We ran r2SCAN with HSE06 band edges on Sb in contact with amorphous HfO2 (remark: a learned potential made the glass; doubtful) and found that its hole barrier is 3.39 eV.
We ran r2SCAN with HSE06 band edges on Cd3Y in contact with amorphous Al2O3 (remark: a learned potential made the glass; doubtful) and found that its hole barrier is 4.694 eV.
We ran r2SCAN with HSE06 band edges on TcSi on amorphous Al2O3 (remark: a learned potential made the glass; doubtful) and found that its hole barrier is 4.059 eV.
When crystalline IrNi in contact with amorphous HfO2 is calculated with r2SCAN with HSE06 band edges (remark: a learned potential made the glass; doubtful), the hole barrier is 3.064 eV.
When monolayer BiOCl on RuO2(110) is calculated with r2SCAN+rVV10 with HSE06 band edges (remark: the sheet didn't stay whole; this method failed a lab check: a barrier's change between two contacts, against spectra), the hole barrier is 3.01 eV.
We ran r2SCAN with HSE06 band edges on crystalline VC in contact with amorphous Al2O3, with 4.5 O/nm² at the interface (remark: a learned potential made the glass; doubtful) and found that its hole barrier is 4.43 eV.
When Re3Hf in contact with amorphous ZrO2 is calculated with r2SCAN with HSE06 band edges (remark: a learned potential made the glass; doubtful), the hole barrier is 4.04 eV.
We ran r2SCAN with hybrid band edges on amorphous TiO2 deposited on GaP (remark: a learned potential made the glass; this method failed its lab check) and found that its hole barrier is 2.441 eV.
We ran r2SCAN+rVV10 with HSE06 band edges on monolayer PbI2 on HfTe2 (remark: this method failed a lab check: a barrier's change between two contacts, against spectra) and found that its hole barrier is 1.932 eV.
We ran r2SCAN with HSE06 band edges on Ca3W in contact with amorphous HfO2 (remark: a learned potential made the glass; doubtful) and found that its hole barrier is 4.654 eV.
When the 1L-BiOCl/Re (0001) interface is calculated with r2SCAN+rVV10 with HSE06 band edges (remark: this method failed a lab check: a barrier's change between two contacts, against spectra), the hole barrier is 3.834 eV.
We ran r2SCAN with HSE06 band edges on crystalline Os3Ti in contact with amorphous HfO2, with 4.5 O/nm² at the interface (remark: a learned potential made the glass; doubtful) and found that its hole barrier is 3.427 eV.
When Cr3Sn in contact with amorphous HfO2 is calculated with r2SCAN with HSE06 band edges (remark: a learned potential made the glass; doubtful), the hole barrier is 3.522 eV.
When crystalline Ta3ZrN4 on amorphous Al2O3 with 4.5 O/nm² between them is calculated with r2SCAN with HSE06 band edges (remark: a learned potential made the glass; doubtful), the hole barrier is 3.77 eV.
We ran r2SCAN with HSE06 band edges on crystalline NbW in contact with amorphous Al2O3 (remark: a learned potential made the glass; doubtful) and found that its hole barrier is 4.232 eV.
When monolayer PbI2 on AuAl2(111) is calculated with r2SCAN+rVV10 with HSE06 band edges (remark: this method failed a lab check: a barrier's change between two contacts, against spectra), the hole barrier is 2.729 eV.